compound; space group; functional; result
ThTi6S14; R-3; HSE06+D3; "density 3.60 g/cm³; energy above competing phases 145 meV/atom"
CaMgPb; Pnma; r²SCAN; "density 5.424 g/cm³; mean distance to the nearest neighbour 3.058 Å; lattice constant a 7.932 Å; lattice constant b 4.729 Å; lattice constant c 8.865 Å; mean distance from the Pb site to its 9 nearest neighbours 3.187 Å"